First-principles data

r2SCAN+U run on double perovskite PtCoLa2O6, temp. 600 K finished: median free path (heat carriers) = 16 nm, median speed (heat carriers) = 2.5 km/s, median lifetime (heat carriers) = 6.4 ps
rMS-RPBEl run on NaCl-type CdTe, +0.8% uniaxial strain parallel to [001] finished: density of states within about 0.2 eV of the Fermi level = 0.463 states/eV per atom, mean Fermi velocity = 5.507 10⁵ m/s, energy relative to the unstrained cell = 0.233 meV/atom, uniaxial stress, positive in tension = 0.484 GPa